Simulation summary

r2SCAN+rVV10 with HSE06 band edges gives Cu3Au(111) on SrO-ended SrTiO3(001) (cubic perovskite structure) an n-type SBH of 1.37 eV.
vdW-DF2 predicts that hübnerite (manganese(II) tungstate) has a C33 of 241 GPa, a C44 of 55.6 GPa and a C66 of 25.2 GPa.
r2SCAN gives TiSbS2 (C2/c) a real dielectric function ε1(633 nm) of -5.0 and an imaginary part of the dielectric function at 633 nm of 9.7.
PBEsol gives orthorhombic ZrCa2O4 (Pbam, orthorhombic) a θD^el of 575.4 K.